Simulation summary

tetragonal Fe₃GeAl₂ in P4/mmm, No. 123 / PET-OMat-S (machine-learned potential) / unit-cell volume (Z = 1): 71.17 Å³ / volume per atom: 11.86 Å³
cubic BaPbUCoO₆ in F4̄3m, No. 216 / DFT-r2SCAN / volume of the unit cell (Z = 4): 567.2 Å³
SnGeSe2S2 in P1 / SevenNet-l3i5+D3(BJ) (machine-learned potential) / unit cell volume: 315.7 Å³ / number of formula units Z: 2
rhombohedral ScZnAlO₄ in R3m, No. 160 / DFT-r2SCAN / unit-cell volume (hexagonal axes, 21 atoms): 227.5 Å³
monoclinic V₄Pd₄AgAu₃ in C2, No. 5 / PET-OMat-S (machine-learned potential) / unit cell volume: 364.5 Å³ / number of atoms in the cell: 24 / volume per atom: 15.19 Å³
LaSI in P63mc / r²SCAN+D4 / cell volume V (Z = 2): 223.9 Å³ / volume per atom: 37.32 Å³
T′-La₂PdO₄ in I4/mmm, No. 139 / DFT-HSE06 / unit cell volume (Z = 2): 206.2 Å³
CSb3 in C2/m / r²SCAN+rVV10 / cell volume (Z = 4): 421.1 Å³
tetragonal NbAuAl in I4mm, No. 107 / MACE-MPA-0 (machine-learned potential) / unit cell volume (6 atoms): 98.43 Å³ / volume per atom: 16.40 Å³
tetragonal Ba₂ZrPbO₆ in P4/mmm, No. 123 / DFT-PBEsol / volume of the unit cell: 151.0 Å³ / number of formula units Z: 1 / volume per atom: 15.10 Å³
orthorhombic ordered Cd₀.₂₅Hg₀.₇₅Te in Amm2, No. 38 / DFT-r2SCAN / volume of the unit cell: 598.1 Å³ / number of atoms in the cell: 16 / volume per atom: 37.38 Å³
Li3BiS3 in R3c / LAK / unit cell volume (hexagonal axes): 866.3 Å³ / number of atoms in the cell: 42
triclinic Bi₄O₂(SO₄)S₃ in P1̄, No. 2 / r²SCAN+rVV10 / unit cell volume: 493.1 Å³ / number of formula units Z: 2
orthorhombic PbSnO₃ (lead metastannate) in Imma, No. 74 / DFT-r2SCAN / unit cell volume: 270.2 Å³ / number of atoms in the cell: 20
orthorhombic EuIrIn₄ in Cmcm, No. 63 / DFT-r2SCAN / cell volume V (Z = 4): 568.8 Å³
orthorhombic ordered Zr₂.₅Ti₁.₅PdAu in Imm2, No. 44 / DFT-r2SCAN / unit-cell volume: 459.1 Å³ / number of atoms in the cell: 24